Simulation summary

Nb$_{3}$WSi$_{3}$Ge (Pm) by DFT-LDA -> volume of the conventional unit cell 124.5 Å³, number of atoms in the cell 8
intermetallic MgHfIr$_{2}$ (Fm-3m) by AM05+SOC -> cell volume 251.0 Å³, number of formula units Z 4
copper beryllium phosphide (CuBeP) (F-43m) by HSEsol -> cell volume V (12 atoms) 149.5 Å³
ZrAgZnC2 (I-4m2) by DFT-LDA -> conventional cell volume 180.3 Å³, number of formula units Z 2, volume per atom 18.03 Å³
hafnium titanium silicide (HfTiSi$_{2}$) (Pmn2$_{1}$) by PET-MAD-S 1.6 (machine-learned potential) -> conventional cell volume 127.1 Å³, number of formula units Z 2
Ba2Au3InSn4 (P-4m2) by r2SCAN meta-GGA -> unit cell volume 270.5 Å³, number of formula units Z 1, volume per atom 27.05 Å³
europium aluminum silicide (EuAl$_{2}$Si$_{2}$) (P-3m1) by DFT (PBE) -> volume of the unit cell 106.6 Å³, number of formula units Z 1, volume per atom 21.32 Å³
SnGeSi$_{14}$ (P-42m) by r2SCAN meta-GGA -> unit cell volume 336.5 Å³, number of atoms in the cell 16
KSeH (P2$_{1}$/m) by r²SCAN+rVV10 -> volume of the unit cell (Z = 2) 149.2 Å³
Ti4MnSe8 (F-43m) by r2SCAN meta-GGA -> cell volume 1182 Å³, number of atoms in the cell 52, volume per atom 22.74 Å³
gadolinium nickel carbide (GdNiC$_{2}$) (Amm2) by r2SCAN meta-GGA -> unit cell volume (Z = 2) 99.52 Å³, volume per atom 12.44 Å³
hafnium thallium boride (Hf$_{5}$Tl$_{2}$B$_{8}$) (R-3m) by r2SCAN meta-GGA -> unit cell volume (hexagonal axes, 45 atoms) 567.4 Å³, volume per atom 12.61 Å³
C$_{6}$H$_{5}$FN$_{2}$ (P-1) by r²SCAN+D4 -> volume of the unit cell 282.9 Å³, number of atoms in the cell 28, volume per atom 10.10 Å³
hafnium manganese phosphide (HfMn$_{4}$P$_{2}$) (Pmn2$_{1}$) by DFT (PBE) -> cell volume 171.4 Å³, number of formula units Z 2
copper gallium tin oxide (CuGaSn$_{2}$O$_{6}$) (R3) by DFT (PBE) -> unit cell volume (hexagonal axes) 356.0 Å³, number of atoms in the cell 30
BePb$_{3}$SSe$_{3}$ (Cm) by DFT (PBEsol) -> volume of the conventional unit cell (16 atoms) 423.7 Å³
InGaAl5N7 (R3m) by DFT (PBEsol) -> unit cell volume (hexagonal axes) 473.5 Å³, number of atoms in the cell 42, volume per atom 11.27 Å³
cubic CsSnCl3 (Pm-3m) by B3LYP -> unit cell volume 184.8 Å³, number of atoms in the cell 5, volume per atom 36.96 Å³
Sc3MgO (Pm-3m) by DFT (PBEsol) -> unit cell volume 87.64 Å³, number of atoms in the cell 5
intermetallic NaDyPb$_{2}$ (I4/mmm) by r2SCAN meta-GGA -> conventional cell volume (Z = 2) 217.9 Å³
CrMnAlC (Pmma) by r2SCAN meta-GGA -> conventional cell volume 181.3 Å³, number of atoms in the cell 16, volume per atom 11.33 Å³
MnSb$_{2}$Se$_{4}$ (C2/m) by r2SCAN meta-GGA -> cell volume V (28 atoms) 768.6 Å³
intermetallic RuMo (P3m1) by DFT (PBE) -> volume of the conventional unit cell (Z = 3) 89.11 Å³, volume per atom 14.85 Å³
Sc2Ag2Cr3WO16 (P-4m2) by PET-MAD-S 1.6 (machine-learned potential) -> unit cell volume 305.5 Å³, number of atoms in the cell 24